First-principles data

r2SCAN+rVV10 run on perovskite InCrO3(1 2 1) slab finished: surface electron affinity (semilocal DFT) = 4.33 eV, surface semilocal ionization energy = 5.94 eV
r2SCAN+rVV10 run on orthorhombic TlCdCl3 (Pnma) finished: EFG tensor eigenvalue V_zz for Tl = -3.55 ×10²¹ V/m², asymmetry parameter of the electric field gradient at Tl = 0.21, EFG tensor eigenvalue V_zz for Cd = 3.48 ×10²¹ V/m², asymmetry parameter of the electric field gradient at Cd = 0.80